Formula  Symmetry  Case  Method  Result
CdHgZn2Te4  P-42m  -  Stillinger-Weber (force field)  lowest zone-center optical phonon frequency (negative if imaginary) 65.00 cm⁻¹
orthorhombic perovskite HfBaS₃  -  -  r2SCAN+rVV10  theoretical bandgap energy 1.53 eV
Zn₉Au₂Y₃  Immm, #71  -  r²SCAN  mean Y Bader volume 16.0 Å³; mean Au Bader volume 24.1 Å³; mean Zn Bader volume 17.0 Å³
CaSrBa₂Te₄  P2/m, #10  T/K = 300  r2SCAN+rVV10  ω at 50% κ_ph accumulation (100 nm grains) 52 cm⁻¹; ω at 90% κ_ph accumulation (100 nm grains) 90 cm⁻¹
TaVCr  Imma  -  r²SCAN  interband contribution to ε_2 at 3 eV 20; interband contribution to ε_2 at 5 eV 13
HfPtAu  P4/mmm  -  r²SCAN  mean Hf Bader volume 12.3 Å³; mean Pt Bader volume 20.5 Å³; mean Au Bader volume 20.2 Å³
CuYPbS₃  Pnma, #62  -  HSE06  ε_inf 7.91; optical index n 2.81; birefringence 0.121; normal-incidence reflectivity from ε_∞ 0.226; electronic polarisability 21.8 Å³ per formula unit
Pd5Ge  C2/m  (001) surface, ending in half a plane of Pd over Pd and Pd  r²SCAN  directionally averaged tensile surface stress 1.6 N/m